tetragonal CaN<sub>4</sub> (I4<sub>1</sub>/amd) was studied in PBEsol, where its unit cell volume equals 314.8 Å³ and its number of formula units Z equals 4.